formula, symmetry, system, method, remark, result
Ba2ScNbO6, P4/mmm, "-3% biaxial strain in the (001) plane, other dimensions held", DFT-PBEsol, doubtful, hole eff. mass (directional harmonic avg.) 1.566 m_e
Ag3VO4 (silver orthovanadate), P-1, +1% biaxial strain in the (001) plane, DFT (r2SCAN), -, hole eff. mass (directional harmonic avg.) 1.247 m_e; E_strained − E_unstrained 0.363 meV per atom; average in-plane stress (tensile positive) 0.564 GPa